| Crystal | Space group | System | Theory | Electronic heat capacity coefficient γ [mJ/(mol K²)] |
|---|---|---|---|---|
| Ca1 Fe2 P1 Si1 | I4mm | - | PBEsol+DMFT | 13.330 |
| Hf1 Ni2 P2 | P3̄m1 | lattice parameters set to TaNi₂P₂ values | PBEsol+DMFT | 9.350 |
| Co1 Ni1 Si2 Zr1 | I4̄m2 | under uniaxial strain of +2% in the [001] direction | PBEsol+DMFT | 17.380 |
| Al1 Co1 Cu6 (112̄0) | R3̄m | 4.0 Å thick film | PBEsol+DMFT | 35.768 |
| Ru5Ge | P2/m | - | PBEsol+DMFT | 18.336 |
| ZrTiZn | P4/nmm | - | PBEsol+DMFT | 8.883 |
| 2H-VS₂ | - | - | PBEsol+DMFT | 12.177 |
| WCoIrRh | I-4m2 | - | PBEsol+DMFT | 23.976 |
| Ga1 N2 Ni1 Zr4 | P6̄m2 | - | PBEsol+DMFT | 18.136 |
| Al2 Fe3 | Fdd2 | - | PBEsol+DMFT | 61.80 |
| Ir1 Mn1 | Pmma | - | PBEsol+DMFT | 6.236 |
| YRu3AlBi | P-6m2 | - | PBEsol+DMFT | 23.868 |